Simulation summary

Tb₃InC (space group Pm3̄m, #221); r²SCAN; shear modulus G: 67 GPa; elastic modulus: 158 GPa
ScNiB₄ (space group I4/mmm, #139); r²SCAN; principal component of the electric field gradient at the nickel site: -3.45 ×10²¹ V/m²; EFG asymmetry parameter η at the Ni site: 0.64; magnitude of the Ni quadrupole coupling constant: 13.5 MHz; highest NQR transition frequency for Ni: 7.20 MHz
cubic CdO₂; MACE-MPA-0 (machine-learned potential); highest Γ-point phonon frequency of the simulation cell: 736.2 1/cm
Ba₂SrSc (space group Pmmm, #47); LDA; electronic density of states near the Fermi level (within about 0.2 eV): 1.321 states/eV per atom; Fermi-surface average of v_F: 2.451 10⁵ m/s
monazite-type SrSeO₄, Sr-site Ba (Ba_Sr), in equilibrium with the phases into which the crystal would decompose; r²SCAN with HSE06 band edges (remark: further charges may be stable); defect formation enthalpy with the Fermi energy at midgap: 0.35 eV
Hf4ZnC2S (space group P-6m2); r²SCAN; density of states at the Fermi level with spin-orbit coupling: 0.38 per eV per atom; cohesive energy E_c including the spin-orbit interaction: 6.51 eV/atom
ammonium polyphosphate form II (NH₄PO₃); r²SCAN+rVV10; CBM effective mass: 0.51 m_0
Lu₂AlSi₂ (space group Immm, #71); GGA-PBEsol; heat of formation: -0.74 eV/atom
Hf₂Zr₂Hg₂C₃ (space group P3̄m1, #164); GGA-PBEsol; bulk modulus B_0: 152 GPa
Sb₂SiTe₄ (space group R3̄m, #166), O interstitial (Oᵢ); a hydrogen-like model (on r²SCAN+rVV10's band mass) (remark: a hydrogen-like estimate); acceptor level above the VBM: 0.00 eV; distance of the deepest charge transition level from the closer band edge: 0.00 eV
Hf4MnRu3 (space group P4/mmm); r²SCAN; heat of formation: -0.65 eV/atom
tin replacing silicon at the interface between type-B CoSi₂(111) and Si(111), 1.95×10¹⁴ per cm²; HSE06 (remark: the contact is strongly strained; an idealized interface; the same calculation in r2SCAN failed its lab check); energy of the substitutional solute deep inside the Si region, relative to the primary interface site: 0.30 eV; energy for Si-site substitution in the third atomic layer of Si with respect to the main interfacial site: 0.31 eV; site energy when replacing a host atom in the second silicon atomic layer, with the main interface site taken as zero: 0.06 eV; energy difference ΔE for Si-site substitution in the first Si atomic layer, measured from the main interface site: 0.00 eV; E_rel (Si site, CoSi₂ interior, main interface site = 0): 0.98 eV
LiAg₂AsSe₄ (space group I4̄, #82); r²SCAN+rVV10; heat of formation: -0.32 eV/atom
Mg₂Ta₂O₇(001) (space group P1̄, #2), O termination above O and Ta; r²SCAN; shift of the outer O atoms toward the vacuum, relative to the slab midplane: 0.04 angstrom
CsKIrF₆ (space group P312, #149); r²SCAN; Weiss temperature θ_W: -0.71 K
RbAuSe (space group Cmcm, #63), hole trapped by its own lattice distortion; r²SCAN+rVV10 (remark: no self-trapped carrier was found); polaron self-trapping energy: 0.00 eV
ZnTiSb2O6 (space group Pm); r²SCAN shifted to the HSE06 gap; photon energy at which the direct absorption coefficient reaches 1 μm⁻¹: 4.17 eV; computed onset energy in excess of the band gap E_g: 0.24 eV; photon energy at which the direct absorption coefficient reaches 10 μm⁻¹: 4.32 eV; optical absorption coefficient for vertical transitions at a wavelength of 589 nm: 0.00 per μm; η_max of an ideal 0.5 μm thick solar cell (direct transitions only): 0.0 %
Sr₂Ca₅Zn₂As₂Se₆ (space group P3̄m1, #164); r²SCAN+rVV10; cell volume per atom: 25.2 Å3/atom
CdHg₃MgTe₅ (space group R3m, #160), at 1.5 GPa; PBEsol+D3(BJ); cell volume per atom: 32.8 Å3/atom
Co₂PtPd (space group P4/mmm, #123), spins alternating (100) planes; LDA (VWN); net spin moment: 0.00 μB per atom
Ba₂CaCu₂ (space group P4/mbm, #127); r²SCAN; principal component of the electric field gradient at the barium site: -4.82 ×10²¹ V/m²; EFG asymmetry parameter η at the Ba site: 0.69; magnitude of the Ba quadrupole coupling constant: 27.5 MHz; highest NQR transition frequency for Ba: 14.8 MHz; principal component of the electric field gradient at the calcium site: 0.28 ×10²¹ V/m²; EFG asymmetry parameter η at the Ca site: 0.00
Ba₂Fe₂O₅ (space group Imma, #74), at 300 K; r²SCAN+U; phonon thermal conductivity in the a direction inside one 100 nm grain: 2.4 W m-1 K-1; grain-interior phonon thermal conductivity parallel to b at 100 nm grain size: 1.3 W m-1 K-1; c-axis κ_ph within one 100 nm crystallite: 1.5 W m-1 K-1
C22H28N2O4 (space group P-1); r²SCAN+rVV10; cell volume per atom: 8.4 Å3/atom
La₂MgMnO₆ (space group R3̄, #148); GW (G0W0 from r²SCAN); computed band gap E_g: 4.34 eV